DFT results

SevenNet-0 (machine-learned potential) predicts that V3Hg in Pm-3n has a cell volume of 124.6 Å³ and a number of atoms in the cell of 8.
DFT (LDA) predicts that Sn2Ge2SSe3 in R-3m has a cell volume (hexagonal axes) of 542.7 Å³ and a number of atoms in the cell of 24.